Calculations on YPd2Zn (Fm-3m) with DFT-LDA yield a volume of the conventional unit cell (Z = 4) of 266.7 Å³.
With DFT (PBEsol), we obtain for NaTe (C2/m) a unit-cell volume (8 atoms) of 238.6 Å³.
Calculations on Ti5NiBSi2 (Amm2) with MACE-MPA-0 (machine-learned potential) yield a conventional cell volume of 249.2 Å³ and a number of formula units Z of 2.
With GFN1-xTB (tight binding), we obtain for W2ReMo2S6Se4 (Cm) a unit cell volume (Z = 2) of 533.2 Å³.
With GFN1-xTB (tight binding), we obtain for C3Si2 (R3m) a unit cell volume (hexagonal axes, 30 atoms) of 308.4 Å³ and a volume per atom of 10.28 Å³.
With HSE06 hybrid DFT, we obtain for Zr3Al3N (Fd-3m) a volume of the unit cell (112 atoms) of 1835 Å³.
Calculations on CdZnO2 (R3m) with DFT (PBE) yield a unit cell volume (hexagonal axes) of 173.3 Å³, a number of formula units Z of 3 and a volume per atom of 14.44 Å³.
Calculations on Sr2Ca3Ge4 (P21/c) with r2SCAN meta-GGA yield a unit cell volume of 500.8 Å³ and a number of atoms in the cell of 18.
With r2SCAN meta-GGA, we obtain for Ba2CuS3 (Immm) a volume of the unit cell of 326.5 Å³ and a number of formula units Z of 2.
Calculations on Nb3Pb (Cmcm) with r2SCAN meta-GGA yield a unit-cell volume (Z = 4) of 311.3 Å³.
With OFR2, we obtain for VMn2Ge (P4/mmm) a conventional cell volume (Z = 1) of 46.63 Å³ and a volume per atom of 11.66 Å³.
Calculations on Cs2MgCl4 (I4/mmm) with HSE06 hybrid DFT yield a unit cell volume (Z = 2) of 446.3 Å³.
With PET-OMat-S (machine-learned potential), we obtain for FeIr2Rh (I4/mmm) a unit-cell volume (Z = 2) of 107.6 Å³.
Calculations on stannite Cu2ZnSiTe4 (I-42m) with BLYP+D3(BJ)-ATM yield a conventional cell volume of 420.0 Å³ and a number of atoms in the cell of 16.
Calculations on TiRuCl6 (P31m) with r²SCAN+U+rVV10 yield a unit cell volume (8 atoms) of 185.6 Å³ and a volume per atom of 23.20 Å³.
Calculations on LaCoGe2 (Cmcm) with r2SCAN meta-GGA yield a unit cell volume of 310.4 Å³ and a number of atoms in the cell of 16.